First-principles data

According to PET-OMat-S (machine-learned potential), Nb8Ru [I4/mmm] has a cell volume of 319.5 Å³ and a number of atoms in the cell of 18.

At the DFT (LDA) level, Cs2Rb2AuBr2Cl [No. 10] shows a cell volume of 311.8 Å³ and a number of atoms in the cell of 8.

At the DFT (LDA) level, niobium arsenide [No. 194] shows a cell volume (4 atoms) of 68.89 Å³ and a volume per atom of 17.22 Å³.

At the DFT (r2SCAN) level, Sr7NiSn [I4/mmm] shows a cell volume (36 atoms) of 1616 Å³.

At the r²SCAN+D3 level, BaLaO2Br [No. 63] shows a cell volume (Z = 4) of 482.2 Å³.

At the DFT (PBEsol) level, SrCaNI [R3m] shows a cell volume (hexagonal axes, 12 atoms) of 288.9 Å³ and a volume per atom of 24.07 Å³.

According to DFT (PBE), SiGeO4 [No. 119] has a cell volume of 118.1 Å³, a number of formula units Z of 2 and a volume per atom of 9.840 Å³.

At the AM05 level, Mg2Zn2SnSiO8 [No. 44] shows a cell volume of 299.1 Å³ and a number of atoms in the cell of 28.

According to DFT (r2SCAN), Mg2ZnAs2 [P3m1] has a cell volume of 100.2 Å³, a number of formula units Z of 1 and a volume per atom of 20.04 Å³.

At the PET-OMAD-S (machine-learned potential) level, Zn2STe [I-42d] shows a cell volume (16 atoms) of 371.2 Å³.

At the r²SCAN+rVV10 level, Y4FeAs4O [No. 166] shows a cell volume (hexagonal axes) of 585.3 Å³, a number of atoms in the cell of 30 and a volume per atom of 19.51 Å³.

At the DFT (r2SCAN) level, Ag3In2 [No. 164] shows a cell volume of 107.7 Å³ and a number of formula units Z of 1.

At the DFT (PBE) level, zinc-blende SiGe [F-43m] shows a cell volume of 176.8 Å³, a number of atoms in the cell of 8 and a volume per atom of 22.10 Å³.

According to r²SCAN+rVV10, TlLaTe2 [No. 166] has a cell volume (hexagonal axes) of 449.9 Å³, a number of formula units Z of 3 and a volume per atom of 37.49 Å³.

At the DFT (LDA) level, IrGe [P63/mmc] shows a cell volume (4 atoms) of 62.70 Å³.

According to DFT (PBEsol), Co4NiGe10 [No. 139] has a cell volume of 438.7 Å³ and a number of formula units Z of 2.